Simulation summary

Crystal & Symmetry & System & Theory & Calculated band gap [eV] & experimental value \\
\hline
BaBiCaF & P4/nmm & - & LDA & 0.88 & - \\
arsenic triselenide (As$_{2}$Se$_{3}$) & P-3m1 & ultrathin sheet, N = 2 layers & HSE06+D3 & 1.06 & bulk As2Se3 (amorphous): optical gap 1.76 eV (Tauc plot) \\